r²SCAN+rVV10 predicts that Rb2AgInBr6 in I4/m has a unit cell volume (20 atoms) of 633.4 Å³.
PBEsol gives B4N2PAs in R3m a unit-cell volume (hexagonal axes, 24 atoms) of 219.0 Å³.
r²SCAN+U+rVV10 predicts that Tl2PbCrCl6 in P-1 has a unit cell volume (10 atoms) of 280.5 Å³.
RPBE predicts that cubic lead titanium oxide in No. 221 has a unit cell volume of 64.08 Å³ and a number of atoms in the cell of 5.
r2SCAN gives AlAuTi in No. 71 a volume of the unit cell of 194.2 Å³, a number of formula units Z of 4 and a volume per atom of 16.18 Å³.
r2SCAN gives Ca2NaKBr6 in No. 146 a cell volume (hexagonal axes, 30 atoms) of 997.6 Å³ and a volume per atom of 33.25 Å³.
r²SCAN+U gives CrVF5 in C2/c a volume of the conventional unit cell (Z = 4) of 365.4 Å³.
r²SCAN+rVV10 predicts that ZnHg2Tl2S4 in No. 15 has a unit-cell volume (Z = 4) of 874.4 Å³.
PET-OMat-S (machine-learned potential) gives Ru2WTi in No. 63 a unit cell volume of 237.9 Å³ and a number of formula units Z of 4.
r2SCAN predicts that In2Hf4C3 in No. 164 has a conventional cell volume (9 atoms) of 145.3 Å³.
r2SCAN predicts that PdCu4Nd2O8 in No. 123 has a cell volume (15 atoms) of 207.0 Å³.
r2SCAN predicts that BaCm(CO3)2F in No. 166 has a cell volume (hexagonal axes, 66 atoms) of 833.6 Å³.
PBE gives RuLa2SbSe in No. 129 a unit-cell volume of 267.0 Å³, a number of formula units Z of 2 and a volume per atom of 26.70 Å³.
AM05 gives Zr2CN in No. 12 a unit cell volume of 196.8 Å³ and a number of formula units Z of 4.
r²SCAN0 predicts that Sn2ZnK2Se6 in No. 130 has a unit cell volume of 1346 Å³ and a number of formula units Z of 4.
rev-vdW-DF2 predicts that ZnMg2BiNaTe5 in No. 160 has a cell volume (hexagonal axes, 30 atoms) of 983.4 Å³.
BLYP+D3(BJ) gives CuSrOF in No. 129 a unit cell volume (Z = 2) of 110.1 Å³.
HSE06 predicts that K2PdHg2Cl8 in C2/m has a cell volume of 762.6 Å³ and a number of atoms in the cell of 26.
r2SCAN predicts that scandium orthoaluminate in No. 31 has a cell volume (Z = 2) of 162.9 Å³.
r2SCAN gives SrSc2In3 in P4/mmm a conventional cell volume of 153.6 Å³ and a number of formula units Z of 1.
PBEsol predicts that Al2W3Ta2 in No. 166 has a unit-cell volume (hexagonal axes, 21 atoms) of 336.0 Å³.
r²SCAN0 predicts that periclase (magnesia) has a volume of the unit cell (8 atoms) of 72.72 Å³ and a volume per atom of 9.090 Å³.
r²SCAN+D3(BJ) predicts that WSc2Ba3O9 in No. 164 has a cell volume (15 atoms) of 207.9 Å³.
r²SCAN+rVV10 predicts that Bi3O2Cl2F3 in No. 2 has a unit-cell volume of 345.2 Å³, a number of formula units Z of 2 and a volume per atom of 17.26 Å³.